First-principles data

crystal  symmetry  case  method  remark  result
BaCoAl₄Si₂  P4/mmm, #123  -  DFT-r2SCAN  -  minimum Co–Al interatomic distance 2.47 angstrom; Si–Si nearest-neighbor distance 2.50 angstrom; minimum Ba–Si interatomic distance 3.23 angstrom
erbium dititanate pyrochlore  -  -  DFT-r2SCAN  -  formation energy -3.68 eV per atom
K₂LiCeCl₆  P2₁/c, #14  -  r²SCAN+U  -  formation energy relative to the convex hull 39 meV per atom; crystallographic density Dx 2.62 g/cm3
FeVSbO₆  P4₂nm, #102  at T = 300 K  r²SCAN+U  -  a-axis lattice thermal conductivity 13 W/(m·K); LTC along the b-axis 13 W/(m·K); κL,c 15 W/(m·K)
AgCd2AlO4  I-42m  (100) surface, 7.6 Å film  HSE12s  doubtful: this k-mesh is coarse for a metal  surface electron affinity 5.88 eV
TaRu₇  P6̄m2, #187  -  the Boltzmann equation for a metal (r²SCAN, scaled by Ziman's formula, with PBEsol's spin-orbit correction)  -  Ziman resistivity ρe-ph at T = 77 K (r²SCAN plus SOC correction, if any) 3.20 micro-ohm cm
Mg₂Mn₂S₃Te  Pm, #6  -  DFT (LDA)  -  formation energy -0.78 eV per atom
Ti6MnCu  I4/mmm  -  DFT-r2SCAN  -  minimum Ti–Cu interatomic distance 2.60 angstrom; minimum Ti–Mn interatomic distance 2.60 angstrom; Ti–Ti nearest-neighbor distance 2.83 angstrom
BiAuO₂  C2/m, #12  -  DFT-r2SCAN  -  elastic constant C44 19.8 GPa; elastic constant C55 19.4 GPa; elastic constant C66 5.5 GPa; elastic constant C15 14.3 GPa; elastic constant C25 6.4 GPa; elastic constant C35 -2.9 GPa
BaPb₂V₆O₁₈  C2, #5  -  MACE-MPA-0 (machine-learned potential)  doubtful: the cell and its end members may not have kept one structure  enthalpy of mixing ΔH_mix from the C222 end members BaV₂O₆ and PbV₂O₆ -2.363 meV per atom
C₂O₂Cl₂  Pbca, #61  -  r²SCAN+rVV10 shifted to the HSE06 gap  -  n(0) 1.71; high-frequency dielectric constant 2.91; n at 589 nm 1.73; birefringence in the long-wavelength limit 0.153; optical anisotropy Δn (589 nm) 0.164; Abbe value 33
ScZrFeIr  F4̄3m, #216  -  DFT-r2SCAN  -  Re(ε) at 633 nm 5.3; ε2 at 633 nm 21